r2SCAN+U gives H3La3O8V in P21/m, monoclinic a 5d-projected electron count per La site in the occupied bands of 1.1, a normalized first moment of the occupied La 5d projected density of states about the VBM of -4.17 eV, a 4f-projected electron count per La site in the occupied bands of 0.2, a normalized first moment of the occupied La 4f projected density of states about the VBM of -3.29 eV, a 3d-projected electron count per V site in the occupied bands of 3.0 and a normalized first moment of the occupied V 3d projected density of states about the VBM of -3.67 eV. r2SCAN+U gives Cr2NO5Sr2 in P4/mmm, tetragonal a 3d-projected electron count per Cr site in the occupied bands of 4.1, a barycentre of the filled part of the Cr 3d band referenced to the Fermi energy of -3.46 eV, a 2p-projected electron count per O site in the occupied bands of 5.0, a barycentre of the filled part of the O 2p band referenced to the Fermi energy of -2.80 eV, a 2p-projected electron count per N site in the occupied bands of 3.8 and a barycentre of the filled part of the N 2p band referenced to the Fermi energy of -3.49 eV. r2SCAN+U gives CuMo3O10·H2O in Pnma, orthorhombic a 3d-projected electron count per Cu site in the occupied bands of 9.1, a normalized first moment of the occupied Cu 3d projected density of states about the VBM of -3.29 eV, a 4d-projected electron count per Mo site in the occupied bands of 3.3, a normalized first moment of the occupied Mo 4d projected density of states about the VBM of -3.92 eV, a 2p-projected electron count per O site in the occupied bands of 4.8 and a normalized first moment of the occupied O 2p projected density of states about the VBM of -2.50 eV. r2SCAN predicts that CaPt5 in P6/mmm, hexagonal has a 5d-projected electron count per Pt site in the occupied bands of 9.0 and a barycentre of the filled part of the Pt 5d band referenced to the Fermi energy of -3.27 eV. r2SCAN gives Cu4In8Y in I4/mmm, tetragonal a 5p-projected electron count per In site in the occupied bands of 2.2 and a barycentre of the filled part of the In 5p band referenced to the Fermi energy of -4.01 eV. r2SCAN gives Y2Ni9In in Cmmm a 4d-projected electron count per Y site in the occupied bands of 2.2, a barycentre of the filled part of the Y 4d band referenced to the Fermi energy of -2.71 eV, a 3d-projected electron count per Ni site in the occupied bands of 8.9, a barycentre of the filled part of the Ni 3d band referenced to the Fermi energy of -1.86 eV, a 5s-projected electron count per In site in the occupied bands of 1.2 and a barycentre of the filled part of the In 5s band referenced to the Fermi energy of -6.84 eV. r2SCAN predicts that ordered V3Ga0.5Al0.5 in Pm-3, cubic has a 3p-projected electron count per Al site in the occupied bands of 2.6 and a barycentre of the filled part of the Al 3p band referenced to the Fermi energy of -2.67 eV. r2SCAN predicts that O7Si2Sn2 in P-1, triclinic has a 5s-projected electron count per Sn site in the occupied bands of 1.2, a normalized first moment of the occupied Sn 5s projected density of states about the VBM of -4.84 eV, a 5p-projected electron count per Sn site in the occupied bands of 0.9, a normalized first moment of the occupied Sn 5p projected density of states about the VBM of -5.02 eV, a 3p-projected electron count per Si site in the occupied bands of 0.9 and a normalized first moment of the occupied Si 3p projected density of states about the VBM of -5.77 eV. r2SCAN+rVV10 predicts that BrFSTl4 in P21/m, monoclinic has a 4p-projected electron count per Br site in the occupied bands of 5.4, a normalized first moment of the occupied Br 4p projected density of states about the VBM of -2.44 eV, a 2p-projected electron count per F site in the occupied bands of 5.6 and a normalized first moment of the occupied F 2p projected density of states about the VBM of -4.63 eV. r2SCAN gives In2RuSc in Cmcm, orthorhombic a 5p-projected electron count per In site in the occupied bands of 2.2 and a barycentre of the filled part of the In 5p band referenced to the Fermi energy of -3.11 eV. r2SCAN predicts that Mg6Rh5Zn in Immm, orthorhombic has a 4d-projected electron count per Rh site in the occupied bands of 8.9, a barycentre of the filled part of the Rh 4d band referenced to the Fermi energy of -1.87 eV, a 3d-projected electron count per Zn site in the occupied bands of 10 and a barycentre of the filled part of the Zn 3d band referenced to the Fermi energy of -7.43 eV. r2SCAN+U+rVV10 gives CrF6Ge2 in C2/c, monoclinic a 3d-projected electron count per Cr site in the occupied bands of 4.3, a normalized first moment of the occupied Cr 3d projected density of states about the VBM of -1.55 eV, a 4s-projected electron count per Ge site in the occupied bands of 1.7, a normalized first moment of the occupied Ge 4s projected density of states about the VBM of -5.83 eV, a 4p-projected electron count per Ge site in the occupied bands of 1.0 and a normalized first moment of the occupied Ge 4p projected density of states about the VBM of -5.48 eV. r2SCAN gives Fe3Ir in P63/mmc, hexagonal a 3d-projected electron count per Fe site in the occupied bands of 6.6, a barycentre of the filled part of the Fe 3d band referenced to the Fermi energy of -3.13 eV, a 5d-projected electron count per Ir site in the occupied bands of 8.1 and a barycentre of the filled part of the Ir 5d band referenced to the Fermi energy of -3.63 eV. r2SCAN predicts that CsF7K2Mg2 in I4/mmm, tetragonal has a 5p-projected electron count per Cs site in the occupied bands of 5.9, a normalized first moment of the occupied Cs 5p projected density of states about the VBM of -3.82 eV, a 3p-projected electron count per K site in the occupied bands of 6.0, a normalized first moment of the occupied K 3p projected density of states about the VBM of -9.59 eV, a 2p-projected electron count per F site in the occupied bands of 5.8 and a normalized first moment of the occupied F 2p projected density of states about the VBM of -1.10 eV. r2SCAN+rVV10 gives Gd4Sb3 in I-43d a 5d-projected electron count per Gd site in the occupied bands of 2.2, a barycentre of the filled part of the Gd 5d band referenced to the Fermi energy of -2.43 eV, a 4f-projected electron count per Gd site in the occupied bands of 7.0, a barycentre of the filled part of the Gd 4f band referenced to the Fermi energy of -5.90 eV, a 5s-projected electron count per Sb site in the occupied bands of 1.5 and a barycentre of the filled part of the Sb 5s band referenced to the Fermi energy of -9.69 eV. r2SCAN gives Ti4Ta2Nb2W in P-1 a 5d-projected electron count per W site in the occupied bands of 5.2 and a barycentre of the filled part of the W 5d band referenced to the Fermi energy of -1.83 eV.